K2NbF7 in P21/c
functional: r²SCAN
C_V at 50 K: 60 J/(mol K)
C_V at 100 K: 115 J/(mol K)
C_V at 200 K: 180 J/(mol K)
C_V at 298 K: 210 J/(mol K)
C_V at 600 K: 238 J/(mol K)
C_V at 1000 K: 245 J/(mol K)